Simulation summary

Calculations on orthorhombic V2Zn2Ga [#63] with r2SCAN yield a mean Bader charge (V) of 0.48 e, a mean Bader charge (Zn) of -0.14 e and a mean Bader charge (Ga) of -0.69 e.
With r²SCAN+rVV10, we obtain for triclinic LiBe5NOF12 [#1] a density of 2.25 g/cm³, an energy above competing phases of 22 meV/atom and a cohesive energy of 4.99 eV/atom.
Calculations on Fe5Se4 [I4/m] with r2SCAN yield an energy of formation of -0.27 eV/atom.
Calculations on rhombohedral CuGaO2 (01-12) on a cubic GaAs (110) substrate with r²SCAN+rVV10 with HSE06 band edges yield a valence offset (film less substrate) of -1.04 eV and a conduction offset (film less substrate) of 0.0981 eV.